crystal & space group & functional & result & measured \\
\hline
cubic SnS$_{2}$ & Fd$\bar{3}$m & HSE06 hybrid DFT & calculated band gap 2.0 eV & SnS2 (hexagonal, P-3m1): band gap = 2.22 eV (300 K) \\
Sn & I4/mmm & r2SCAN meta-GGA & ρ 5.26 g cm⁻³; atomisation energy per atom 3.18 eV atom⁻¹; Fermi-level density of states 0.025 per eV per atom & Sn (I41/amd): cohesive energy = 3.12 eV per atom (0 K); Sn (white tin (tetragonal), I41/amd): density = 7.31 g/cm³ \\